Simulation summary

crystal  symmetry  system  functional  result
Cu2RhTiO6  Pnnm  -  DFT (r2SCAN)  volume per atom 10.5 Å³ per atom
Mn2AtCl3  P-3m1  -  r2SCAN+U+rVV10  magnitude of the Mn spin magnetic moment with spin-orbit coupling 4.50 μB
V12O29  C2/m  (401) surface, ending in O (out of VO) over O, V (out of VO) and O  DFT (r2SCAN)  mean of the two principal surface stresses (tension positive) -0.2 N/m
tetragonal Ti4N5  I4/m  -  DFT (PBEsol)  ω_log 32.3 meV; clean-limit London penetration depth 67 nm; intrinsic coherence length ξ0 89 nm; relative spread of the superconducting gap Δk across the Fermi surface 122 %; λ⟨ω²⟩ 1092 meV²
rhombohedral HfP2S6  R3  -  r2SCAN+rVV10  mh (∥ ab) 1.2 m_e; c-axis hole effective mass 7.9 m_e
rhombohedral Co2Sb3  R-3c  -  DFT (r2SCAN)  Co 3d PDOS at EF (states/eV/Co atom) 0.77; Sb 5s PDOS at EF (states/eV/Sb atom) 0.041; Sb 5p PDOS at EF (states/eV/Sb atom) 0.31
monoclinic Cs2KTlCl4  P2/m  -  r2SCAN+rVV10  hole mass 8° off the bc-plane normal 1.9 m_e; m*h,b 2.2 m_e; mh* (8° from c) 2.6 m_e
H3S2  P1  -  r2SCAN+D3(BJ)  volume per atom 15.0 Å³ per atom